Computed values

tetragonal yttrium digermanate | hybrid DFT (HSE06) | volume of the unit cell (44 atoms) 575.2 Å³
bismuth antimonate (P2_1/c) | DFT (PBEsol) | volume of the unit cell 354.3 Å³ | number of atoms in the cell 24 | volume per atom 14.76 Å³